Calculated properties

With MS2, we obtain for CrIrGa (space group P3m1) a magnetic moment per atom of 1.00 μ_B/atom.
Calculations on Rb3Ca2BiO6 (space group C2/m) with r2SCAN meta-GGA yield a modulus of the bismuth nuclear quadrupole coupling e²Qq/h of 73.2 MHz and a highest ν_NQR(Bi) of 12.2 MHz.
With r2SCAN meta-GGA, we obtain for Sr2IrGe (space group Amm2) a Vzz at the Ge nucleus of 6.09 ×10²¹ V/m², an asymmetry parameter of the electric field gradient at Ge of 0.62, a modulus of the germanium nuclear quadrupole coupling e²Qq/h of 28.9 MHz and a highest ν_NQR(Ge) of 4.66 MHz.
Calculations on a neutral missing Cu atom (VCu) (site 4 of 4) in HfZrCu6 (space group Pmm2) (32-site supercell) with HSEsol yield a density of states within about 0.4 eV of the Fermi energy of 0.413 states/eV per atom.
Calculations on HfTe (space group Pnma) with r2SCAN meta-GGA yield a perceptual lightness L* of 71, a redness (a*) of -2, a yellowness (b*) of 1 and a CIELAB chroma C* of 2.
With r2SCAN meta-GGA, we obtain for Al5As4Sb (space group Imm2) a wavenumber of the lowest-lying optical phonon at the Brillouin zone centre (negative if imaginary) of 67.87 1/cm, a directionally averaged lattice thermal conductivity κL at room temperature of 46.60 W m⁻¹ K⁻¹ and a Tr(κL)/3 at room temperature with zero isotopic mass variance of 47.19 W m⁻¹ K⁻¹.
Calculations on the hexagonal HfB2(11-20) surface with r2SCAN meta-GGA yield a workfunction of 4.37 eV. When HfB2 (P6/mmm) is measured, the work function is 3.83 eV.
Calculations on sulvanite-type Cu3NbSe4 with r2SCAN meta-GGA yield a static dielectric constant ε0 of 7.2.
With r2SCAN meta-GGA, we obtain for Ag5HgSbO6 (space group P-31c) a shortest Sb–O bond length of 2.01 Å, a shortest Ag–O bond length of 2.11 Å and a shortest Hg–O bond length of 2.39 Å.
Calculations on the YRh2Si2(001) surface (space group I4/mmm) (Y-terminated, with Si beneath and, on the other side, Si-terminated, with 2 Rh beneath) with r2SCAN meta-GGA yield a mean specific surface energy of 1.68 J/m^2 and a mean direction-averaged surface stress (tensile positive) of 0.0 N/m.
With r2SCAN meta-GGA, we obtain for Ba3LaRuIrO9 (space group P63mc) a Vzz at the La nucleus of -6.15 ×10²¹ V/m², an asymmetry parameter of the electric field gradient at La of 0.03, a modulus of the lanthanum nuclear quadrupole coupling e²Qq/h of 30.6 MHz, a highest ν_NQR(La) of 6.56 MHz, a Vzz at the Ru nucleus of 1.25 ×10²¹ V/m² and an asymmetry parameter of the electric field gradient at Ru of 0.05.
Calculations on Zr2NbB6 (space group P6/mmm) with r2SCAN meta-GGA yield an intensity reflection coefficient at 450 nm of 49 %, an intensity reflection coefficient at 550 nm of 50 %, an intensity reflection coefficient at 633 nm of 49 % and an intensity reflection coefficient at 650 nm of 49 %.
With r2SCAN+rVV10 shifted to the HSE06 gap, we obtain for CsTbCdTe3 (space group Cmcm) (remark: 4f levels left out) a calculated optical absorption onset relative to Eg of 0.15 eV, a direct absorption onset at α = 10 μm⁻¹ of 2.91 eV, a linear absorption coefficient (direct transitions, 589 nm) of 0.00 per μm and a limiting efficiency of a 0.5-micrometre-thick solar cell based on the direct absorption spectrum of 14.3 %.
With r2SCAN+rVV10, we obtain for Tl3Y3SnS8 (space group R-3m) an average volume per atom of 27.0 Å³/atom.
Calculations on Y2ScRuGa3Ge2 (space group Amm2) with r2SCAN meta-GGA yield a real part of the dielectric function at 633 nm of 11 and an ε2 at 633 nm of 19.
With DFT-LDA, we obtain for 2H-SnS2 ((10-10) biaxial strain, ε = +0.8%) a calculated lowest direct band-gap energy E_dir of 1.600 eV. In the lab, unstrained SnS2 (CdI2 type (C6), P-3m1) shows a smallest direct gap of 2.88 eV (direct transition, optical absorption).
Calculations on Mg2ZnSi (space group Amm2) with r2SCAN meta-GGA yield an average interband ε₂ between 800 and 2500 nm of 9.4.
With r2SCAN meta-GGA, we obtain for SrMgP2O7 (space group P21/c) (absolute temperature 300 K) a phonon thermal conductivity (κph) of 2.2 W m⁻¹ K⁻¹, a κ_lat without phonon-isotope scattering of 2.2 W m⁻¹ K⁻¹, a lattice thermal conductivity including grain-boundary scattering (100 nm grains) of 1.9 W m⁻¹ K⁻¹, a phonon thermal diffusivity of 1.0 mm²/s, an isochoric heat capacity per unit volume of 2.13 MJ/(m³ K) and an anharmonic linewidth/frequency (heat-capacity-weighted, %) of 2.0.
Calculations on BaIr2Sb2 (space group P21/m) with r2SCAN meta-GGA yield a shortest Ir–Sb bond length of 2.66 Å and a shortest Ba–Ir bond length of 3.21 Å.
With HSE06 hybrid DFT, we obtain for CsAuI2Br2 (space group P21/c) a calculated band-gap energy of 1.67 eV.
Calculations on Y2MnSi (space group Amm2) with r2SCAN meta-GGA yield an average interband ε₂ between 800 and 2500 nm of 21.
Calculations on UNbB4 (space group P6/mmm) with r2SCAN meta-GGA yield a per-atom electron population of the occupied B(2p) states of 2.3 and an occupied B 2p band center relative to the Fermi level of -4.89 eV.
Calculations on inverse spinel NiAl2O4 (space group Imma) with r2SCAN+U yield a calculated band-gap energy of 2.99 eV. In experiments on NiAl2O4 (spinel, Fd-3m), the optical gap is 3.34 eV (ceramic, 298 K, UV-Vis absorption).
Calculations on Na2Ni2B12O21 (space group C2/c) with r2SCAN+U yield a modulus of the nickel nuclear quadrupole coupling e²Qq/h of 37.2 MHz and a highest ν_NQR(Ni) of 18.7 MHz.
Calculations on Ir4Zn3Si (space group I4/mmm) with r2SCAN meta-GGA yield an average volume per atom of 13.3 Å³/atom.
With SOGGA, we obtain for Hg5SSeTe3 (space group R3m) (-2% strain applied along the [0001] axis) a wavenumber of the lowest-lying optical phonon at the Brillouin zone centre (negative if imaginary) of 13.29 1/cm.
Calculations on Zr3PdPt2Ga2Al (space group Amm2) with r2SCAN meta-GGA yield an intensity reflection coefficient at 450 nm of 50 %, an intensity reflection coefficient at 550 nm of 58 %, an intensity reflection coefficient at 633 nm of 56 % and an intensity reflection coefficient at 650 nm of 55 %.
Calculations on HgZn4STe4 (space group R3m) with HSEsol yield a calculated band-gap energy of 0.66 eV.
With DFT (PBEsol), we obtain for CdGa4P4Se (space group R3m) (uniaxial strain ∥ [0001]: +1%, transverse dimensions constant) a strain energy Es of 1.064 meV atom⁻¹ and a σ_uniaxial (tensile > 0) of 1.582 GPa.
With HSEsol, we obtain for brown phase BaNd2CuO5 (remark: of the electrons alone, at long wavelengths) an index of refraction (n) of 2.12 and a birefringence of 0.0244.
With r2SCAN+rVV10, we obtain for Pb4SnSe5 (space group R-3m) an enthalpy of formation of -0.62 eV atom⁻¹.
With r2SCAN+rVV10 with HSE06 band edges, we obtain for a missing Cd atom (VCd) in MgCd3Te4 (space group P-43m) (remark: further charges may be stable) a (-/2-) level relative to the valence band maximum of 0.90 eV and a (-/2-) level's depth below the conduction band minimum of 1.10 eV.